Compound, Space group, Theory, Unit cell volume (12 atoms) [Å³]
monoclinic GaI2, C2, LDA, 423.1